## Ti3CoIr2Ga2Al (Amm2)
r2SCAN results
11 component of the elastic stiffness tensor in Voigt notation: 290 GPa
12 component of the elastic stiffness tensor in Voigt notation: 108 GPa
13 component of the elastic stiffness tensor in Voigt notation: 113 GPa
22 component of the elastic stiffness tensor in Voigt notation: 323 GPa
23 component of the elastic stiffness tensor in Voigt notation: 158 GPa
33 component of the elastic stiffness tensor in Voigt notation: 328 GPa

## SrCoRuO5 (C2/c)
r2SCAN+U results
remark: elastically unstable
46 component of the elastic stiffness tensor in Voigt notation: 40.9 GPa

## Cu2VSe4 (P-42m)
r2SCAN+rVV10 results
11 component of the elastic stiffness tensor in Voigt notation: 79.0 GPa
12 component of the elastic stiffness tensor in Voigt notation: 13.6 GPa
13 component of the elastic stiffness tensor in Voigt notation: 14.3 GPa
33 component of the elastic stiffness tensor in Voigt notation: 28.4 GPa
44 component of the elastic stiffness tensor in Voigt notation: 5.6 GPa
66 component of the elastic stiffness tensor in Voigt notation: 15.5 GPa

## Sc6C2O3N (C2/m)
r2SCAN results
11 component of the elastic stiffness tensor in Voigt notation: 381 GPa
12 component of the elastic stiffness tensor in Voigt notation: 92.2 GPa
13 component of the elastic stiffness tensor in Voigt notation: 86.5 GPa
22 component of the elastic stiffness tensor in Voigt notation: 381 GPa
23 component of the elastic stiffness tensor in Voigt notation: 87.1 GPa
33 component of the elastic stiffness tensor in Voigt notation: 360 GPa